Calculated properties

According to PBE, rhombohedral NiMnCr2O6 in R3 has a unit-cell volume (hexagonal axes, 30 atoms) of 290.1 Å³ and a volume per atom of 9.670 Å³.
At the HSE06 level, monoclinic Al4AsPSb2 in C2 shows a unit-cell volume (16 atoms) of 402.7 Å³.